Calculated properties

tetragonal In₂Al₃As₅ (space group I4̄m2, no. 119) | rVV10 | volume of the unit cell (20 atoms): 525.3 Å³
monoclinic Y₃Sc₄N₇ (space group C2/m, no. 12) | r2SCAN meta-GGA | volume of the unit cell (28 atoms): 359.8 Å³
rhombohedral Cd₂Sn₂S₃Se (space group R3m, no. 160) | r2SCAN meta-GGA | volume of the unit cell (hexagonal axes, 24 atoms): 552.9 Å³
orthorhombic CNSeI (space group Pnma, no. 62) | r2SCAN+D4 | volume of the unit cell (16 atoms): 432.3 Å³ | volume per atom: 27.02 Å³
orthorhombic Rb₂NiTe₂ (space group Immm, no. 71) | PET-MAD-S 1.6 (machine-learned potential) | volume of the unit cell (Z = 2): 335.5 Å³ | volume per atom: 33.55 Å³
Ag2HgAl2Se5 (space group Cm) | r2SCAN meta-GGA | volume of the unit cell (20 atoms): 511.4 Å³
RbLi2CuSe2 (space group I4mm) | DFT (PBEsol) | volume of the unit cell (Z = 2): 290.5 Å³
tetragonal GeSn₅N₈ (space group I4̄, no. 82) | DFT (PBE) | volume of the unit cell: 410.3 Å³ | number of atoms in the cell: 28 | volume per atom: 14.65 Å³
orthorhombic BiH₃ (space group Ama2, no. 40) | sX-LDA | volume of the unit cell (16 atoms): 260.1 Å³ | volume per atom: 16.25 Å³
Ba3Zn4Ge2 (space group C2/m) | PET-MAD-S 1.6 (machine-learned potential) | volume of the unit cell: 499.9 Å³ | number of formula units Z: 2
monoclinic Sr₂NiMoO₆ (space group P2₁/c, no. 14) | r2SCAN+U | volume of the unit cell: 244.0 Å³ | number of formula units Z: 2
Rb2TlCl3 (space group Immm) | r2SCAN+rVV10 | volume of the unit cell (Z = 2): 408.1 Å³
monoclinic LiAuP₂ (space group Cm, no. 8) | MACE-MPA-0 (machine-learned potential) | volume of the unit cell: 159.3 Å³ | number of atoms in the cell: 8
tetragonal TaRhRu₂ (space group P4/mmm, no. 123) | r2SCAN meta-GGA | volume of the unit cell: 57.90 Å³ | number of formula units Z: 1
normal spinel Mg2SnO4 (space group Fd-3m) | r2SCAN meta-GGA | volume of the unit cell: 628.7 Å³ | number of formula units Z: 8
tetragonal AgCuAl₂Se₄ (space group I4̄2m, no. 121) | DFT (PBEsol) | volume of the unit cell (Z = 2): 362.4 Å³
orthorhombic Mg₂Cd₂Se₃S (space group Pmm2, no. 25) | r2SCAN meta-GGA | volume of the unit cell (8 atoms): 169.1 Å³
monoclinic PbSnF₄ (space group P2₁, no. 4) | DFT (PBE) | volume of the unit cell: 231.7 Å³ | number of atoms in the cell: 12
monoclinic Fe₆Al₅Ge (space group P2/m, no. 10) | r2SCAN meta-GGA | volume of the unit cell (Z = 1): 154.1 Å³
La2SbBi (space group R-3m) | PET-OMat-S (machine-learned potential) | volume of the unit cell (hexagonal axes, Z = 3): 432.4 Å³
Hg2ZnTe3 (space group P-3m1) | HISS | volume of the unit cell: 158.0 Å³ | number of formula units Z: 1
MnNb2Ge (space group Ama2) | DFT-LDA | volume of the unit cell (Z = 4): 234.9 Å³
monoclinic CsNb₃O₈ (space group P2₁/m, no. 11) | HSE06 hybrid DFT | volume of the unit cell: 396.7 Å³ | number of formula units Z: 2 | volume per atom: 16.53 Å³
rhombohedral SnCd₃S₂Se₂ (space group R3m, no. 160) | HISS | volume of the unit cell (hexagonal axes, 24 atoms): 538.5 Å³ | volume per atom: 22.44 Å³